Simulation summary

formula & symmetry & functional & result & lab value \\
\hline
SrMgPt₂In & I-4m2 & r2SCAN & energy above the hull (EAH) 34 meV/atom; crystal binding energy relative to isolated atoms 4.31 eV per atom; DOS(E_F) 0.40 per eV per atom; band value of the electronic specific heat coefficient 4.65 mJ/(mol K²); volumetric mass density 9.20 g cm⁻³; formation energy per atom including spin-orbit coupling -0.829 eV per atom & - \\
AuZn₅Ga₂ & Cm & r2SCAN & energy above the hull (EAH) 69 meV/atom; crystal binding energy relative to isolated atoms 2.08 eV per atom; DOS(E_F) 0.27 per eV per atom; band value of the electronic specific heat coefficient 5.12 mJ/(mol K²); volumetric mass density 8.22 g cm⁻³; formation energy per atom including spin-orbit coupling -0.027 eV per atom & - \\
K₃Np₃SnSe₈ & R-3m & r²SCAN+rVV10 & energy above the hull (EAH) 25 meV/atom; crystal binding energy relative to isolated atoms 4.35 eV per atom; DOS(E_F) 0.31 per eV per atom; band value of the electronic specific heat coefficient 11.1 mJ/(mol K²); volumetric mass density 5.59 g cm⁻³; formation energy per atom including spin-orbit coupling -1.478 eV per atom & - \\
In₂Se & I4₁/amd & r²SCAN+rVV10 & energy above the hull (EAH) 59 meV/atom; crystal binding energy relative to isolated atoms 3.04 eV per atom; DOS(E_F) 0.22 per eV per atom; band value of the electronic specific heat coefficient 1.59 mJ/(mol K²); volumetric mass density 6.92 g cm⁻³ & In2Se (phase not stated): density = 6.17 g/cm³ \\
ZrAl2Ge2 & Cmcm & r2SCAN & energy above the hull (EAH) 96 meV/atom; crystal binding energy relative to isolated atoms 4.44 eV per atom; DOS(E_F) 0.45 per eV per atom; band value of the electronic specific heat coefficient 5.25 mJ/(mol K²); volumetric mass density 5.55 g cm⁻³ & - \\
MgPd2CuGa2 & P-3m1 & r2SCAN & energy above the hull (EAH) 38 meV/atom; crystal binding energy relative to isolated atoms 3.74 eV per atom; DOS(E_F) 0.28 per eV per atom; band value of the electronic specific heat coefficient 3.96 mJ/(mol K²); volumetric mass density 8.38 g cm⁻³ & - \\
Mn₃PdAl₄ & Pmmm & r2SCAN & energy above the hull (EAH) 38 meV/atom; crystal binding energy relative to isolated atoms 3.96 eV per atom; DOS(E_F) 0.44 per eV per atom; band value of the electronic specific heat coefficient 8.40 mJ/(mol K²); volumetric mass density 5.64 g cm⁻³ & - \\
YFeIr & Imma & r2SCAN & energy above the hull (EAH) 4 meV/atom; crystal binding energy relative to isolated atoms 5.89 eV per atom; DOS(E_F) 0.55 per eV per atom; band value of the electronic specific heat coefficient 3.93 mJ/(mol K²); volumetric mass density 10.77 g cm⁻³; formation energy per atom including spin-orbit coupling -0.588 eV per atom & - \\